Computed values

r2SCAN, quasi-harmonic to first order, at constant pressure, with the electrons' part, if any gives Zr3Ni4Si4 in Immm a C_P (r²SCAN, T = 300 K) of 249 J/(mol K).
r2SCAN, quasi-harmonic to first order, at constant pressure, with the electrons' part, if any gives half-Heusler TiFeSb a C_P (r²SCAN, T = 300 K) of 71.7 J/(mol K).
r2SCAN, quasi-harmonic to first order, at constant pressure, with the electrons' part, if any predicts that NbBO4 in I41/amd has a C_P (r²SCAN, T = 300 K) of 90.0 J/(mol K).
r2SCAN, quasi-harmonic to first order, at constant pressure, with the electrons' part, if any gives FeCo in Fd-3m a C_P (r²SCAN, T = 300 K) of 46.4 J/(mol K).
r2SCAN+rVV10, quasi-harmonic to first order, at constant pressure, with the electrons' part, if any predicts that CsScTe2 in R-3m has a C_P (r²SCAN, T = 300 K) of 98.8 J/(mol K).
r2SCAN, quasi-harmonic to first order, at constant pressure, with the electrons' part, if any gives Zr3Mn4Ge4 in Immm a C_P (r²SCAN, T = 300 K) of 264 J/(mol K).
r2SCAN, quasi-harmonic to first order, at constant pressure, with the electrons' part, if any gives LiCa3Al6O12 in P6_3mc a C_P (r²SCAN, T = 300 K) of 383 J/(mol K).
r2SCAN, quasi-harmonic to first order, at constant pressure, with the electrons' part, if any gives Pd2Zn in Pnma a C_P (r²SCAN, T = 300 K) of 74.4 J/(mol K).
r2SCAN, quasi-harmonic to first order, at constant pressure, with the electrons' part, if any predicts that Ta3GaC in Cmcm has a C_P (r²SCAN, T = 300 K) of 109.0 J/(mol K).
r2SCAN, quasi-harmonic to first order, at constant pressure, with the electrons' part, if any gives RaAc2O4 in Fd-3m a C_P (r²SCAN, T = 300 K) of 158.2 J/(mol K).
r2SCAN, quasi-harmonic to first order, at constant pressure, with the electrons' part, if any gives normal spinel magnesium orthotitanate (Mg2TiO4) a C_P (r²SCAN, T = 300 K) of 128.1 J/(mol K). As measured, it has a heat capacity of 30.72 cal/(mol K) (298 K).
r2SCAN, quasi-harmonic to first order, at constant pressure, with the electrons' part, if any predicts that 211 MAX phase vanadium aluminum carbide (V2AlC) has a C_P (r²SCAN, T = 300 K) of 78.0 J/(mol K).
r2SCAN, quasi-harmonic to first order, at constant pressure, with the electrons' part, if any predicts that YAgO2 in R-3m has a C_P (r²SCAN, T = 300 K) of 83.6 J/(mol K).
r2SCAN, quasi-harmonic to first order, at constant pressure, with the electrons' part, if any predicts that ScNiBC in P4/nmm has a C_P (r²SCAN, T = 300 K) of 75.2 J/(mol K).
r2SCAN, quasi-harmonic to first order, at constant pressure, with the electrons' part, if any gives LaHf3N4 in P6_3/mmc a C_P (r²SCAN, T = 300 K) of 166.4 J/(mol K).
r2SCAN, quasi-harmonic to first order, at constant pressure, with the electrons' part, if any gives cadmium sulphide (CdS) in P6_3mc a C_P (r²SCAN, T = 300 K) of 46.4 J/(mol K). Measurements on CdS (wurtzite, P63mc) find a heat capacity of 47.4 J/(mol K) (298 K).
r2SCAN, quasi-harmonic to first order, at constant pressure, with the electrons' part, if any gives LiGaO2 in I-42d a C_P (r²SCAN, T = 300 K) of 72.8 J/(mol K).
r2SCAN, quasi-harmonic to first order, at constant pressure, with the electrons' part, if any gives SrRh5As2 in Immm a C_P (r²SCAN, T = 300 K) of 196.8 J/(mol K).
r2SCAN, quasi-harmonic to first order, at constant pressure, with the electrons' part, if any gives delta′-dititanium nitride (Ti2N) a C_P (r²SCAN, T = 300 K) of 58.8 J/(mol K).
r2SCAN, quasi-harmonic to first order, at constant pressure, with the electrons' part, if any gives Cu13Al3 in P4/mmm a C_P (r²SCAN, T = 300 K) of 386 J/(mol K).
r2SCAN, quasi-harmonic to first order, at constant pressure, with the electrons' part, if any predicts that Ta5Mo in P4/mmm has a C_P (r²SCAN, T = 300 K) of 150.0 J/(mol K).
r2SCAN, quasi-harmonic to first order, at constant pressure, with the electrons' part, if any gives β-ZrSi in Cmcm a C_P (r²SCAN, T = 300 K) of 44.6 J/(mol K).
r2SCAN, quasi-harmonic to first order, at constant pressure, with the electrons' part, if any predicts that sibirskite (CaBO2(OH)) has a C_P (r²SCAN, T = 300 K) of 85.8 J/(mol K).
r2SCAN, quasi-harmonic to first order, at constant pressure, with the electrons' part, if any gives Ti3Al2O in P4_132 a C_P (r²SCAN, T = 300 K) of 129.6 J/(mol K).
r2SCAN, quasi-harmonic to first order, at constant pressure, with the electrons' part, if any predicts that CuBe2AlO4 in P-3m1 has a C_P (r²SCAN, T = 300 K) of 123.2 J/(mol K).
r2SCAN, quasi-harmonic to first order, at constant pressure, with the electrons' part, if any predicts that Mn2BN in P-6m2 has a C_P (r²SCAN, T = 300 K) of 71.2 J/(mol K).
r2SCAN, quasi-harmonic to first order, at constant pressure, with the electrons' part, if any gives TiVO3 in R3c a C_P (r²SCAN, T = 300 K) of 96.0 J/(mol K).
r2SCAN, quasi-harmonic to first order, at constant pressure, with the electrons' part, if any gives AlNbO3 in P-6m2 a C_P (r²SCAN, T = 300 K) of 84.5 J/(mol K).
r2SCAN, quasi-harmonic to first order, at constant pressure, with the electrons' part, if any predicts that C14 Laves phase DyMg2 in P6_3/mmc has a C_P (r²SCAN, T = 300 K) of 74.1 J/(mol K).
r2SCAN, quasi-harmonic to first order, at constant pressure, with the electrons' part, if any predicts that Zn4Be3Si3O13 in P-43n has a C_P (r²SCAN, T = 300 K) of 368 J/(mol K).
r2SCAN, quasi-harmonic to first order, at constant pressure, with the electrons' part, if any predicts that Sc16RuGa6Al9 in Fm-3m has a C_P (r²SCAN, T = 300 K) of 758 J/(mol K).
r2SCAN, quasi-harmonic to first order, at constant pressure, with the electrons' part, if any predicts that SrSmAl3O7 in Cmm2 has a C_P (r²SCAN, T = 300 K) of 215 J/(mol K).